1. Cu16Zn7SnSi8S32 [Cm]: r2SCANh conventional cell volume 2336 Å³, number of formula units Z 2, volume per atom 18.25 Å³
2. AuCu3-type LuPt3: revPBE+D3 conventional cell volume 64.76 Å³, number of atoms in the cell 4, volume per atom 16.19 Å³
3. GeNH [P-43m]: r2SCAN+D4 conventional cell volume 171.4 Å³, number of formula units Z 4, volume per atom 14.28 Å³
4. Cu7Ge [Fm-3m]: HISS+SOC conventional cell volume 390.9 Å³, number of atoms in the cell 32
5. TiVS3Se [P3m1]: DFT (LDA) (remark: doubtful) conventional cell volume 104.3 Å³, number of formula units Z 1
6. Ti2Ag [I4/mmm]: DFT (LDA) conventional cell volume (Z = 2) 96.07 Å³
7. dicobalt nitride [P42/mnm]: DFT (LDA) conventional cell volume 52.42 Å³, number of atoms in the cell 6
8. BaAu2Ge [P63/mmc]: DFT (r2SCAN) conventional cell volume 207.5 Å³, number of atoms in the cell 8
9. CaCd2Zn3O6 [P3m1]: PET-OMat-S (machine-learned potential) conventional cell volume (12 atoms) 177.6 Å³, volume per atom 14.80 Å³
10. YNi2SiP [I4mm]: vdW-DF-cx conventional cell volume 143.0 Å³, number of atoms in the cell 10
11. La3RuBi [R3m]: PET-OMat-S (machine-learned potential) conventional cell volume (hexagonal axes, 15 atoms) 494.7 Å³
12. RnF3 [P21/c]: rVV10 conventional cell volume 301.6 Å³, number of atoms in the cell 16